Calculated properties

r²SCAN predicts that CaIn2 [Imma, orthorhombic] has an average Bader charge of Ca of 1.35 e and an average Bader charge of In of -0.68 e.

optB88-vdW gives AgLiRuSc3 [I4/mmm, tetragonal] (remark: doubtful: it includes the strain energy of another functional's geometry) a formation energy of -0.3 eV/atom.

r²SCAN predicts that amorphous ScTaO4 in contact with Si (remark: a learned potential made the glass; this method failed its lab check) has an insulator density of 5.611 g/cm^3 and an electronic dielectric constant of the gate insulator of 3.879.

r2SCAN+U gives BaMn2O4 [P2_1/m, monoclinic] an elastic stiffness C44 of 26.4 GPa, an elastic stiffness C55 of 18.7 GPa, an elastic stiffness C66 of 48.8 GPa, an elastic stiffness C15 of -0.1 GPa, an elastic stiffness C25 of 0.1 GPa and an elastic stiffness C35 of -0.1 GPa.